According to PET-OMat-S (machine-learned potential), NbIrAgAl intermetallic (space group F-43m, no. 216) has a min. optical phonon freq. at Γ (imag. as negative) of 88.86 cm⁻¹.
According to PET-MAD-S 1.6 (machine-learned potential), InGa2AlSb4 (indium gallium aluminum antimonide) (space group R3m, no. 160) has a min. optical phonon freq. at Γ (imag. as negative) of 34.32 cm⁻¹, a lattice thermal conductivity at room temperature, averaged over x, y and z of 15.02 W/m-K, a κ_L perpendicular to c at room temperature of 17.14 W/m-K and a mean phonon thermal conductivity κ_ph at room temperature, excluding phonon-isotope scattering of 15.20 W/m-K.
According to r²SCAN, LaMgNi2Ga2 intermetallic (space group P-3m1, no. 164) (at 3 GPa) has a min. optical phonon freq. at Γ (imag. as negative) of 99.39 cm⁻¹.
At the HSE06 level, cadmium selenide (space group I4/m, no. 87) shows a min. optical phonon freq. at Γ (imag. as negative) of 29.91 cm⁻¹.
According to HSE12s, ZrCo3B (zirconium cobalt boride) (space group Pm-3m, no. 221) has a min. optical phonon freq. at Γ (imag. as negative) of 155.7 cm⁻¹.
At the r²SCAN level, PbSi2Ge3 (space group P3m1, no. 156) (constrained to the SnSi2Ge3 lattice) shows a min. optical phonon freq. at Γ (imag. as negative) of 24.96 cm⁻¹.
According to rVV10, TiO2 (space group R3m) has a min. optical phonon freq. at Γ (imag. as negative) of -278.7 cm⁻¹.
According to PET-OMAD-S+D3(BJ) (machine-learned potential), Ga4InPAs4 (space group R3m, no. 160) has a min. optical phonon freq. at Γ (imag. as negative) of 33.51 cm⁻¹.